Simulation summary

Within r2SCAN, BaCdSbF (P4/nmm) is found to have a cell volume (Z = 2) of 208.6 Å³.
Within HSEsol, Rb2CuAuCl6 (C2/m) is found to have a cell volume (20 atoms) of 584.0 Å³.
Ba₂SrCaS₄ (P1̄, No. 2) was studied in HSE06, where its volume of the conventional unit cell equals 467.1 Å³ and its number of formula units Z equals 2.
Within vdW-DF3-opt2, Pt₄TeSe₃ (R3m, No. 160) is found to have a unit cell volume (hexagonal axes) of 492.5 Å³ and a number of atoms in the cell of 24.
Within r²SCAN+U, NaLi₂CeCl₆ (R3, No. 146) is found to have a volume of the conventional unit cell (hexagonal axes) of 716.7 Å³ and a number of atoms in the cell of 30.
Li₂PbGeTe₃Se (Cm, No. 8) was studied in PBEsol, where its unit cell volume (16 atoms) equals 442.6 Å³ and its volume per atom equals 27.67 Å³.
La7ErNb24O72 (P1) was studied in r2SCAN, where its conventional cell volume equals 1450 Å³ and its number of atoms in the cell equals 104.
CrMn₂AlN (P4/mmm, No. 123) was studied in PBE (remark: doubtful), where its volume of the unit cell (Z = 2) equals 109.2 Å³ and its volume per atom equals 10.92 Å³.
Within r²SCAN+D4, Bi₂Cd₂S₃I₄ (P3̄m1, No. 164) is found to have a volume of the conventional unit cell (11 atoms) of 347.6 Å³.
Nb₅VMo₂ (C2, No. 5) was studied in SOGGA, where its unit cell volume (Z = 2) equals 260.2 Å³.
AcBi2 (C2/m) was studied in r²SCAN+rVV10, where its unit-cell volume equals 427.6 Å³ and its number of formula units Z equals 4.
La₁₂Ir₆In (Im3̄, No. 204) was studied in r2SCAN, where its unit-cell volume equals 1140 Å³ and its number of formula units Z equals 2.
Pt₂Al (P6₃/mmc, No. 194) was studied in HSE06, where its unit cell volume equals 88.02 Å³ and its number of atoms in the cell equals 6.
Within r2SCAN, La₂ScNiPt₂C₄ (Pmm2, No. 25) is found to have a cell volume V of 1279 Å³ and a number of atoms in the cell of 80.
potassium hexafluorostannate(IV) (P3̄, No. 147) was studied in PBEsol, where its unit cell volume equals 140.3 Å³ and its number of formula units Z equals 1.
Within r2SCAN, Rb2Sn2O3 (R-3m) is found to have a volume of the conventional unit cell (hexagonal axes) of 489.1 Å³ and a number of atoms in the cell of 21.
Ag₂ZnF₄ (Aem2, No. 39) was studied in PBEsol, where its cell volume (Z = 4) equals 422.0 Å³.
Al₂SeS (P6̄m2, No. 187) was studied in PET-OMAD-S+D3(BJ) (machine-learned potential), where its cell volume V equals 175.4 Å³ and its number of formula units Z equals 2.
Within LDA, α-magnesium dichloride is found to have a conventional cell volume (hexagonal axes) of 187.9 Å³ and a number of formula units Z of 3.
Within PET-OMat-S (machine-learned potential), Fe₂CoGe (P4/mmm, No. 123) is found to have a cell volume V (4 atoms) of 47.40 Å³.
InAlN₂ (R3m, No. 160) was studied in PET-OMAD-S (machine-learned potential), where its unit-cell volume (hexagonal axes) equals 154.9 Å³, its number of formula units Z equals 3 and its volume per atom equals 12.91 Å³.
Within LDA, InPbIO₆ (P312, No. 149) is found to have a unit cell volume (9 atoms) of 130.4 Å³.
Within r2SCAN, indium vanadate (I4₁/a, No. 88) is found to have a unit cell volume (Z = 4) of 264.0 Å³.
hexagonal tantalum disilicide was studied in r2SCAN, where its unit cell volume (9 atoms) equals 129.7 Å³.
Within r2SCAN, LiTa3H8 (Pm-3m) is found to have a cell volume V of 89.16 Å³ and a number of formula units Z of 1.
Within GFN1-xTB (tight binding), NbWMo2S8 (Pmm2) is found to have a cell volume V (12 atoms) of 205.3 Å³.
Ta3NbW2 (P4/mmm) was studied in r2SCAN, where its cell volume (6 atoms) equals 103.3 Å³.
Within PBEsol, Ga₃AlNAs₃ (P3m1, No. 156) is found to have a cell volume of 158.1 Å³ and a number of atoms in the cell of 8.
InNaO (P4̄2m, No. 111) was studied in MACE-MPA-0 (machine-learned potential), where its unit cell volume (Z = 4) equals 261.2 Å³.
Within r2SCAN, Mg₂InO₄ (P2₁/m, No. 11) is found to have a volume of the conventional unit cell of 651.8 Å³ and a number of atoms in the cell of 56.
Within BLYP, Sc₂LiAgHf₂Se₈ (Imm2, No. 44) is found to have a unit-cell volume of 734.9 Å³, a number of atoms in the cell of 28 and a volume per atom of 26.25 Å³.
Within r2SCAN, YSc₂P₃ (P3̄m1, No. 164) is found to have a unit cell volume (Z = 1) of 120.9 Å³.